Calculated properties

Crystal & Space group & Functional & Result \\
\hline
Sc6MoO12 & #148 & DFT-r2SCAN & zz component of the Sc electric-field-gradient tensor in its principal axis system -5.56 ×10²¹ V/m²; scandium electric field gradient (EFG) asymmetry parameter 0.53; Sc quadrupolar coupling magnitude 29.6 MHz; highest-frequency Sc NQR line 6.15 MHz; zz component of the Mo electric-field-gradient tensor in its principal axis system 4.95 ×10²¹ V/m²; molybdenum electric field gradient (EFG) asymmetry parameter 0.00 \\
Rb2Am3O6 & #12 & DFT-r2SCAN & zz component of the Rb electric-field-gradient tensor in its principal axis system -7.96 ×10²¹ V/m²; rubidium electric field gradient (EFG) asymmetry parameter 0.02; Rb quadrupolar coupling magnitude 25.7 MHz; highest-frequency Rb NQR line 12.8 MHz \\
Rb2ZrSi2O7 & #11 & DFT-r2SCAN & zz component of the Zr electric-field-gradient tensor in its principal axis system 3.42 ×10²¹ V/m²; zirconium electric field gradient (EFG) asymmetry parameter 0.13; Zr quadrupolar coupling magnitude 14.5 MHz; highest-frequency Zr NQR line 4.35 MHz \\
Rb3MoN3 & #63 & DFT-r2SCAN & zz component of the Mo electric-field-gradient tensor in its principal axis system 4.86 ×10²¹ V/m²; molybdenum electric field gradient (EFG) asymmetry parameter 0.51; Mo quadrupolar coupling magnitude 2.58 MHz; highest-frequency Mo NQR line 0.741 MHz \\
Ca2Au2Al3 & #12 & DFT-r2SCAN & zz component of the Ca electric-field-gradient tensor in its principal axis system -2.20 ×10²¹ V/m²; calcium electric field gradient (EFG) asymmetry parameter 0.68; Ca quadrupolar coupling magnitude 2.17 MHz; highest-frequency Ca NQR line 0.443 MHz \\
BaCuP & #194 & DFT-r2SCAN & zz component of the Ba electric-field-gradient tensor in its principal axis system -10.1 ×10²¹ V/m²; barium electric field gradient (EFG) asymmetry parameter 0.00; Ba quadrupolar coupling magnitude 57.7 MHz; highest-frequency Ba NQR line 28.8 MHz; zz component of the Cu electric-field-gradient tensor in its principal axis system 12.5 ×10²¹ V/m²; copper electric field gradient (EFG) asymmetry parameter 0.00 \\
CaAl2TeO6 & C2/c & DFT-r2SCAN & zz component of the Ca electric-field-gradient tensor in its principal axis system 2.43 ×10²¹ V/m²; calcium electric field gradient (EFG) asymmetry parameter 0.46; Ca quadrupolar coupling magnitude 2.40 MHz; highest-frequency Ca NQR line 0.503 MHz; zz component of the Al electric-field-gradient tensor in its principal axis system 2.49 ×10²¹ V/m²; aluminum electric field gradient (EFG) asymmetry parameter 0.91 \\
Ti5Zn2Ga & I4/mmm & DFT-r2SCAN & zz component of the Zn electric-field-gradient tensor in its principal axis system -4.47 ×10²¹ V/m²; zinc electric field gradient (EFG) asymmetry parameter 0.00; Zn quadrupolar coupling magnitude 13.2 MHz; highest-frequency Zn NQR line 3.96 MHz; zz component of the Ga electric-field-gradient tensor in its principal axis system 1.11 ×10²¹ V/m²; gallium electric field gradient (EFG) asymmetry parameter 0.00 \\
RbAg5Cl8 & #2 & r²SCAN+rVV10 & zz component of the Rb electric-field-gradient tensor in its principal axis system 3.55 ×10²¹ V/m²; rubidium electric field gradient (EFG) asymmetry parameter 0.84; Rb quadrupolar coupling magnitude 11.5 MHz; highest-frequency Rb NQR line 6.37 MHz \\
Rh4Zn2AlSn & P4/mmm & DFT-r2SCAN & zz component of the Sn electric-field-gradient tensor in its principal axis system 0.75 ×10²¹ V/m²; tin electric field gradient (EFG) asymmetry parameter 0.00 \\
Sc4RuIn & #15 & DFT-r2SCAN & zz component of the Ru electric-field-gradient tensor in its principal axis system 13.3 ×10²¹ V/m²; ruthenium electric field gradient (EFG) asymmetry parameter 0.88; Ru quadrupolar coupling magnitude 148 MHz; highest-frequency Ru NQR line 39.9 MHz; zz component of the In electric-field-gradient tensor in its principal axis system 9.10 ×10²¹ V/m²; indium electric field gradient (EFG) asymmetry parameter 0.48 \\
HgS & #223 & r²SCAN+rVV10 & zz component of the S electric-field-gradient tensor in its principal axis system 2.93 ×10²¹ V/m²; sulfur electric field gradient (EFG) asymmetry parameter 0.00; S quadrupolar coupling magnitude 4.92 MHz; highest-frequency S NQR line 2.46 MHz \\